Computed values

## gadolinium orthoferrite perovskite
r2SCAN+U results
rms displacement of Gd along the a axis at 298 K: 0.065 Å
RMS atomic displacement (Gd, b axis, 298 K): 0.071 Å
u_rms,∥c(Gd, 298 K): 0.070 Å
rms displacement of Fe along the a axis at 298 K: 0.064 Å
RMS atomic displacement (Fe, b axis, 298 K): 0.061 Å
u_rms,∥c(Fe, 298 K): 0.063 Å

## ThSeF₂ (space group Pmmn, No. 59)
MS0 results
hole conductivity effective mass (directional harmonic mean): 0.522 m0

## LaSrN₂ (space group C2/m, No. 12)
r2SCAN results
La NQCC (absolute value): 121 MHz
highest La NQR frequency: 25.7 MHz

## VYS₃ (space group Pnma, No. 62)
r2SCAN results
average on-site plus induced spin moment μs per V: 2 Bohr magnetons

## GaCuSeS (space group I2₁2₁2₁, No. 24), n-type carriers
r2SCAN+SOC results
300 K Seebeck coefficient when doped to 1e+18 carriers per cubic centimeter: -237 μV/K
300 K Seebeck coefficient when doped to 1e+19 carriers per cubic centimeter: -86 μV/K
300 K Seebeck coefficient when doped to 1e+20 carriers per cubic centimeter: -25 μV/K

## (010)-oriented lanthanum diphosphide surface (space group Cc, No. 9), terminated by P over La
r2SCAN results
outward shift δz of outer P atoms with respect to mid-slab: 0.04 Å

## TiBa₂OF₆ (space group Cc, No. 9), at T = 300 K
r2SCAN results
median mean free path Λ of thermal energy carriers: 11 nm
κ-weighted median phonon speed: 2.4 km/s
median τ of heat-carrying phonons: 4.3 ps

## TaBaF₇ (space group P2₁/c, No. 14)
r2SCAN results
ΔHf: -3.79 eV atom⁻¹

## Ca3Ir (space group Pnma)
r2SCAN results
remark: metallic, and in good metals electrons carry most of the heat
K/μ: 1.80
longitudinal elastic wave velocity (vl): 3.76 km/s
speed of sound (transverse waves): 2.12 km/s
mean acoustic wave velocity: 2.36 km/s
ΘD: 229 K
κ_min: 0.47 W/(m K)

## Pt₅Ni₂₄ (space group I4̄3m, No. 217)
r2SCAN results
magnitude of the Ni spin magnetic moment with spin-orbit coupling: 0.82 Bohr magnetons
magnitude of the Pt spin magnetic moment with spin-orbit coupling: 0.22 Bohr magnetons
total spin moment M_spin with spin–orbit coupling (SOC): 19.16 μB per formula unit

## SnAg₂YCl₈ (space group P2/m, No. 10)
r2SCAN+rVV10 results
DOS at the Fermi level: 0.27 per eV per atom

## BiMn7O12 (space group Cm)
r2SCAN results
calculated bandgap: 0.00 eV

## In₃PtRhY₃Ge (space group P6̄, No. 174)
r2SCAN results
average net Bader charge per Y atom: 1.70 e
average net Bader charge per Rh atom: -1.39 e
average net Bader charge per Pt atom: -2.02 e
average net Bader charge per In atom: -0.03 e
average net Bader charge per Ge atom: -1.59 e

## RhNiFeV (space group Pmmm, No. 47)
r2SCAN results
DOS at the Fermi level: 0.43 per eV per atom

## CaCu5-type Cu₅Y
r2SCAN results
K0: 124 GPa

## Li4TaNb3O12 (space group R3), Ta on Nb's site, site 3a at 0 0 0.11
r2SCAN with HSE06 band edges results
remark: further charges may be stable
zero-phonon line for electron capture in charge state +4: 4.08 eV
relaxation energy for electron capture in charge state +4: 3.23 eV